{"formula": "Ag2GaBO4", "sg": "I-4", "case": "holes", "xc": "r2SCAN+SOC", "remark": "The undoped crystal's own electrons and holes change the coefficient by 10 μV/K or more up to 10¹⁸ per cm³ at 600 K and up to 10¹⁹ at 900 K, and the second set's often at heavier doping and lower temperature too. Those values, of which some even have their sign reversed, hang on the gap, and on giving electrons and holes the same relaxation time. r2SCAN usually makes a gap too narrow. HSE06 gives these bands a gap of 2.03 eV", "thermoelectric power (TEP) at room temperature with doping of 1e+18 per cubic centimetre [uV/K]": 792, "thermoelectric power (TEP) at room temperature with doping of 1e+19 per cubic centimetre [uV/K]": 594, "thermoelectric power (TEP) at room temperature with doping of 1e+20 per cubic centimetre [uV/K]": 397, "thermoelectric power (TEP) at room temperature with doping of 1e+21 per cubic centimetre [uV/K]": 208}
{"formula": "ScAlO3 perovskite", "sg": "Pnma", "case": "electrons", "xc": "HSE06+SOC", "thermoelectric power (TEP) at room temperature with doping of 1e+18 per cubic centimetre [uV/K]": -720, "thermoelectric power (TEP) at room temperature with doping of 1e+19 per cubic centimetre [uV/K]": -522, "thermoelectric power (TEP) at room temperature with doping of 1e+20 per cubic centimetre [uV/K]": -324, "thermoelectric power (TEP) at room temperature with doping of 1e+21 per cubic centimetre [uV/K]": -132}
{"formula": "AlGeTe", "sg": "No. 166", "case": "electron transport", "xc": "r2SCAN+SOC", "remark": "The undoped crystal's own electrons and holes change the coefficient by 10 μV/K or more up to 10¹⁸ per cm³ at 900 K, and the second set's often at heavier doping and lower temperature too. Those values hang on the gap, and on giving electrons and holes the same relaxation time. r2SCAN usually makes a gap too narrow. HSE06 gives these bands a gap of 1.19 eV", "thermoelectric power (TEP) at room temperature with doping of 1e+18 per cubic centimetre [uV/K]": -250, "thermoelectric power (TEP) at room temperature with doping of 1e+19 per cubic centimetre [uV/K]": -117, "thermoelectric power (TEP) at room temperature with doping of 1e+20 per cubic centimetre [uV/K]": -80, "thermoelectric power (TEP) at room temperature with doping of 1e+21 per cubic centimetre [uV/K]": -35}
{"formula": "LiMoS2", "sg": "No. 2", "case": "electron transport", "xc": "r2SCAN+SOC", "remark": "The undoped crystal's own electrons and holes change the coefficient by 10 μV/K or more up to 10¹⁸ per cm³ at 900 K, and the second set's often at heavier doping and lower temperature too. Those values hang on the gap, and on giving electrons and holes the same relaxation time. r2SCAN usually makes a gap too narrow. HSE06 gives these bands a gap of 1.59 eV", "thermoelectric power (TEP) at room temperature with doping of 1e+18 per cubic centimetre [uV/K]": -638, "thermoelectric power (TEP) at room temperature with doping of 1e+19 per cubic centimetre [uV/K]": -441, "thermoelectric power (TEP) at room temperature with doping of 1e+20 per cubic centimetre [uV/K]": -248, "thermoelectric power (TEP) at room temperature with doping of 1e+21 per cubic centimetre [uV/K]": -90}
{"formula": "Bi4Ta2O11", "sg": "P-1", "case": "electrons", "xc": "HSE06+SOC", "thermoelectric power (TEP) at room temperature with doping of 1e+18 per cubic centimetre [uV/K]": -620, "thermoelectric power (TEP) at room temperature with doping of 1e+19 per cubic centimetre [uV/K]": -423, "thermoelectric power (TEP) at room temperature with doping of 1e+20 per cubic centimetre [uV/K]": -232, "thermoelectric power (TEP) at room temperature with doping of 1e+21 per cubic centimetre [uV/K]": -71}
{"formula": "BiSb3Te6", "sg": "R3m", "case": "holes", "xc": "HSE06+SOC", "thermoelectric power (TEP) at room temperature with doping of 1e+18 per cubic centimetre [uV/K]": 300, "thermoelectric power (TEP) at room temperature with doping of 1e+19 per cubic centimetre [uV/K]": 253, "thermoelectric power (TEP) at room temperature with doping of 1e+20 per cubic centimetre [uV/K]": 101}
{"formula": "Rb2Se3", "sg": "No. 36", "case": "holes", "xc": "HSE06+SOC", "thermoelectric power (TEP) at room temperature with doping of 1e+18 per cubic centimetre [uV/K]": 658, "thermoelectric power (TEP) at room temperature with doping of 1e+19 per cubic centimetre [uV/K]": 460, "thermoelectric power (TEP) at room temperature with doping of 1e+20 per cubic centimetre [uV/K]": 264, "thermoelectric power (TEP) at room temperature with doping of 1e+21 per cubic centimetre [uV/K]": 84}
{"formula": "molybdenum dinitride (MoN2)", "sg": "No. 187", "case": "holes", "xc": "r2SCAN+SOC", "remark": "The undoped crystal's own electrons and holes change the coefficient by 10 μV/K or more up to 10¹⁸ per cm³ at 900 K, and the second set's often at heavier doping and lower temperature too. Those values hang on the gap, and on giving electrons and holes the same relaxation time. r2SCAN usually makes a gap too narrow. HSE06 gives these bands a gap of 1.17 eV", "thermoelectric power (TEP) at room temperature with doping of 1e+18 per cubic centimetre [uV/K]": 389, "thermoelectric power (TEP) at room temperature with doping of 1e+19 per cubic centimetre [uV/K]": 203, "thermoelectric power (TEP) at room temperature with doping of 1e+20 per cubic centimetre [uV/K]": 84, "thermoelectric power (TEP) at room temperature with doping of 1e+21 per cubic centimetre [uV/K]": 36}